First-principles data

orthorhombic Bi2 Cs2 Mn1 S5 (space group Pnma, orthorhombic) by r2SCAN+rVV10 → total spin moment per formula unit 0.00 μB
triclinic As2 Fe3 O8 (space group P1̄, triclinic) by DFT (PBEsol) (remark: another spin order may be lower) → total spin moment per formula unit 12.00 μB
wolframite-type NiMoO₄ by MS2 (remark: other calculations of this phase find no net moment) → total spin moment per formula unit 2.00 μB
tetragonal Hf1 N1 Ti1 (space group I4₁md, tetragonal) by DFT (r2SCAN) → total spin moment per formula unit 0.00 μB
monoclinic Ba1 S4 W1 (space group P2₁/c, monoclinic) by DFT (r2SCAN) → total spin moment per formula unit 0.00 μB
Rb4OCl2 (space group I4/mmm) by DFT (r2SCAN) → total spin moment per formula unit 0.00 μB
Pt6AuMn (space group Fm-3m) by HISS (remark: not the ground state) → total spin moment per formula unit 7.13 μB
rhombohedral Ge1 S16 Te7 (space group R3̄m, rhombohedral) by HSE06+D3 → total spin moment per formula unit 0.00 μB